Computed values

tetragonal Na2Zn2BiAs (P-4m2) by MS1 → unit-cell volume 141.6 Å³, number of formula units Z 1, volume per atom 23.60 Å³
tetragonal CuSiBS4 (I-4) by r²SCAN+rVV10 → unit-cell volume 232.3 Å³, number of formula units Z 2
tetragonal Cs2KRbCa4Bi4 (I4mm) by r2SCAN → unit-cell volume 1056 Å³, number of formula units Z 2, volume per atom 43.98 Å³
tetragonal BaSrOSe (P4/mmm) by PBE → unit-cell volume 110.7 Å³, number of formula units Z 1
MgSnO3 (R3c) by PBE → unit-cell volume (hexagonal axes) 346.2 Å³, number of atoms in the cell 30
monoclinic PbGe3Se2Te2 (Cm) by HSE06 → unit-cell volume 438.0 Å³, number of formula units Z 2, volume per atom 27.37 Å³
orthorhombic ScSi2 (Cmcm) by r2SCAN → unit-cell volume 201.8 Å³, number of formula units Z 4
Pb6SSe3Te2 (P3m1) by PBEsol → unit-cell volume 354.2 Å³, number of atoms in the cell 12
monoclinic C24H16S2 (P2_1/c) by rVV10 → unit-cell volume 807.5 Å³, number of atoms in the cell 84, volume per atom 9.613 Å³
monoclinic YScN2 (C2/m) by PBEsol → unit-cell volume (Z = 6) 306.2 Å³
Co4AsP3 (P21/m) by r2SCAN → unit-cell volume 188.6 Å³, number of atoms in the cell 16
orthorhombic Pt2SeSO8 (Amm2) by PBEsol → unit-cell volume (24 atoms) 280.1 Å³
monoclinic Sn4Se3S (Cm) by PBEsol → unit-cell volume 494.7 Å³, number of atoms in the cell 16
rhombohedral PbSi7C8 (R3m) by PBEsol → unit-cell volume (hexagonal axes) 537.5 Å³, number of atoms in the cell 48, volume per atom 11.20 Å³
hexagonal Ta9Co2S6 (P-62m) by SevenNet-0 (machine-learned potential) → unit-cell volume 307.0 Å³, number of formula units Z 1, volume per atom 18.06 Å³
CaEuTbNbO6 (P-1) by r2SCAN → unit-cell volume (Z = 2) 271.2 Å³, volume per atom 13.56 Å³